DFT results

Within DFT (r2SCAN), CuMgHgAlTe$_{4}$ in I$\bar{4}$ is found to have a calculated density of 5.57 g/cc, an energy relative to competing phases of 18 meV per atom and a crystal binding energy relative to isolated atoms of 2.85 eV atom⁻¹.

Within DFT (r2SCAN), Gd$_{2}$Si$_{4}$CN$_{6}$ in P2$_{1}$/c is found to have a calculated density of 5.64 g/cc, an energy relative to competing phases of -26 meV per atom and a crystal binding energy relative to isolated atoms of 6.22 eV atom⁻¹.

melt-quenched amorphous Ge-Te-Si-As (31 at.% Te, 17 at.% Si and 16 at.% As, balance Ge) was studied in r2SCAN+rVV10 (remark: a learned potential made the glass), where its mass density (ρ) equals 4.95 g/cc.

Within DFT (r2SCAN), DyPtAu in Cmcm is found to have a calculated density of 15.32 g/cc, an energy relative to competing phases of 13 meV per atom and a density of states at the Fermi energy of 0.33 per eV per atom.

ordered Hg$_{0.5}$Cd$_{0.5}$Te in R3m was studied in DFT (r2SCAN), where its calculated density equals 6.65 g/cc and its energy relative to competing phases equals 4 meV per atom.

Within DFT (r2SCAN), Cu$_{3}$InO$_{6}$ in P$\bar{1}$ is found to have a calculated density of 5.22 g/cc and a crystal binding energy relative to isolated atoms of 4.00 eV atom⁻¹.

Within r2SCAN+rVV10, Na$_{2}$MgCl$_{4}$ in Pbam is found to have a calculated density of 2.33 g/cc, an energy relative to competing phases of 5 meV per atom and a crystal binding energy relative to isolated atoms of 3.50 eV atom⁻¹.

Within DFT (r2SCAN), Ge$_{2}$Si$_{2}$O$_{7}$ in C2 is found to have a calculated density of 4.41 g/cc, an energy relative to competing phases of 188 meV per atom and a crystal binding energy relative to isolated atoms of 5.57 eV atom⁻¹.

Within DFT (r2SCAN), ZrSiS in P4/nmm is found to have a calculated density of 4.90 g/cc, an energy relative to competing phases of -101 meV per atom, a crystal binding energy relative to isolated atoms of 5.79 eV atom⁻¹ and a density of states at the Fermi energy of 0.12 per eV per atom. Experiment gives it a density of 4.91 g/cm³ (tetragonal, directly measured density).

Within DFT (r2SCAN), RuPtCuAl in F$\bar{4}$3m is found to have a calculated density of 12.07 g/cc, an average nearest-neighbor distance ⟨d$_{NN}$⟩ of 2.585 Å, an a-axis length of 5.970 Å and an average distance from the Cu site to its 8 nearest neighbors of 2.585 Å.

Within DFT (r2SCAN), Li$_{2}$Ni$_{9}$Ga$_{6}$Ge$_{2}$ in R$\bar{3}$m is found to have a calculated density of 7.34 g/cc, an energy relative to competing phases of 33 meV per atom, a crystal binding energy relative to isolated atoms of 4.01 eV atom⁻¹ and a density of states at the Fermi energy of 0.42 per eV per atom.

Mo$_{2}$GaC MAX phase in P6$_{3}$/mmc was studied in DFT (r2SCAN), where its calculated density equals 8.58 g/cc, its energy relative to competing phases equals 46 meV per atom, its crystal binding energy relative to isolated atoms equals 5.55 eV atom⁻¹ and its density of states at the Fermi energy equals 0.54 per eV per atom. When it is measured, the density is 8.79 g/cm³ (theoretical density from lattice parameters).

Cu2GaGe in Fm-3m was studied in DFT (r2SCAN), where its calculated density equals 7.84 g/cc, its energy relative to competing phases equals 314 meV per atom, its crystal binding energy relative to isolated atoms equals 3.40 eV atom⁻¹ and its density of states at the Fermi energy equals 0.42 per eV per atom.

Sr$_{3}$ZrTi$_{2}$O$_{9}$ in C2/m was studied in DFT (r2SCAN), where its calculated density equals 5.22 g/cc.

Within r2SCAN+rVV10, Cu$_{3}$AlAs$_{2}$ in Amm2 is found to have a calculated density of 6.19 g/cc, an energy relative to competing phases of 36 meV per atom, a crystal binding energy relative to isolated atoms of 3.88 eV atom⁻¹ and a density of states at the Fermi energy of 0.23 per eV per atom.

Within rev-vdW-DF2, CaYSbS in R3m is found to have a calculated density of 4.47 g/cc, an energy relative to competing phases of 127 meV per atom and a density of states at the Fermi energy of 0.11 per eV per atom.

Within r2SCAN+rVV10, Al2Si8C9O in P21 is found to have a calculated density of 3.19 g/cc, an energy relative to competing phases of 54 meV per atom and a crystal binding energy relative to isolated atoms of 6.43 eV atom⁻¹.

melt-quenched amorphous ITZO (Sn:Zn:In = 54:35:11) was studied in r2SCAN+rVV10 (remark: a learned potential made the glass), where its mass density (ρ) equals 6.459 g/cc, its Young's modulus of elasticity equals 120.041 GPa, its average cation coordination equals 5.408, its bond length averaged over all bonds equals 2.063 Å and its formation energy per atom equals -1.722 eV atom⁻¹.

Within DFT (r2SCAN), Pm$_{2}$YSi$_{2}$ in P4/mbm is found to have a calculated density of 5.72 g/cc, an energy relative to competing phases of -20 meV per atom and a density of states at the Fermi energy of 0.57 per eV per atom.

Within DFT (r2SCAN), NdBO3 in Pnma is found to have a calculated density of 5.74 g/cc and an energy relative to competing phases of -82 meV per atom.

Within DFT (r2SCAN), LaAgSi in I$\bar{4}$m2 is found to have a calculated density of 6.373 g/cc, an average nearest-neighbor distance ⟨d$_{NN}$⟩ of 2.735 Å, an a-axis length of 4.340 Å, a lattice constant c of 15.21 Å and an average distance from the Ag site to its 3 nearest neighbors of 2.573 Å.

V2MoO8 in Pmn21 (no spin) was studied in r2SCAN+rVV10, where its calculated density equals 3.81 g/cc and its crystal binding energy relative to isolated atoms equals 5.84 eV atom⁻¹.

Within DFT (r2SCAN), Mg$_{3}$GaN in Pm$\bar{3}$m is found to have a calculated density of 3.37 g/cc, an energy relative to competing phases of 91 meV per atom, a crystal binding energy relative to isolated atoms of 3.00 eV atom⁻¹ and a density of states at the Fermi energy of 0.27 per eV per atom.

CoGaTeO6 in P42nm was studied in r2SCAN+U, where its calculated density equals 6.52 g/cc and its SOC-corrected formation energy equals -1.467 eV atom⁻¹.